First-principles data

## CuInTeS in I212121, orthorhombic
r2SCAN+rVV10 results
phonon free energy at 50 K: 27 meV atom⁻¹
phonon free energy at 100 K: 21 meV atom⁻¹
phonon free energy at 200 K: -3 meV atom⁻¹
phonon free energy at 298 K: -38 meV atom⁻¹
phonon free energy at 600 K: -188 meV atom⁻¹
phonon free energy at 1000 K: -446 meV atom⁻¹

## Ho3Pt in Pnma, orthorhombic, (100) facet, Ho termination above Pt
r2SCAN results
surface energy σ: 1.23 J/m²